Formula; Space group; Method; Result
Ca2RuGe2; C2/m; phonons alone in r²SCAN, at 300 K; "electron mean free path λ at room temperature (r2SCAN, with any SOC correction) 4.3 nm; ρph(300 K) from r2SCAN with any SOC correction 62.27 uOhm cm"
Al3Hf4; P6/mmm, no. 191; the Boltzmann equation for a metal (on r²SCAN's electron-phonon coupling, with PBEsol's spin-orbit correction); "electron mean free path λ at room temperature (r2SCAN, with any SOC correction) 11.8 nm; ρph(300 K) from r2SCAN with any SOC correction 22.06 uOhm cm; r2SCAN resistivity of a square wire of width 8 nm at room temperature, including any spin-orbit correction 18.3 uOhm cm; r2SCAN Drude scattering time τ of electrons at room temperature, including any SOC correction 19.3 fs; resistivity anisotropy ρ_max/ρ_min (r2SCAN, with any spin-orbit correction) 2.71; electrical resistivity due to phonon scattering at room temperature in the direction of highest conductivity (r²SCAN plus any spin-orbit coupling correction) 12.79 uOhm cm"
CsCl-type AlDy; -; phonons alone in r²SCAN, at 300 K; "electron mean free path λ at room temperature (r2SCAN, with any SOC correction) 10.0 nm; resistivity due to electron-phonon scattering at room temperature 22.83 uOhm cm"